First-principles data

At the r2SCAN+rVV10 level, indium-germanium-arsenic-selenium glass (20 at.% In, 25 at.% Ge, 6 at.% As and 49 at.% Se) (remark: a learned potential made the glass; this method failed its lab check; its conductivities tend to be low) shows a κAF(100 K) of 0.183 W/(m K), a κAF(150 K) of 0.198 W/(m K), a κAF(200 K) of 0.204 W/(m K), a κAF(250 K) of 0.207 W/(m K), a κAF(400 K) of 0.210 W/(m K) and a κAF(500 K) of 0.211 W/(m K).
At the r2SCAN+rVV10 level, Si0.623B0.377:H glass (23 at.% H, density 2.258 g/cm³) (remark: a learned potential made the glass; this method failed its lab check; its conductivities tend to be low) shows a κAF(100 K) of 0.357 W/(m K), a κAF(150 K) of 0.467 W/(m K), a κAF(200 K) of 0.533 W/(m K), a κAF(250 K) of 0.574 W/(m K), a κAF(400 K) of 0.633 W/(m K) and a κAF(500 K) of 0.651 W/(m K).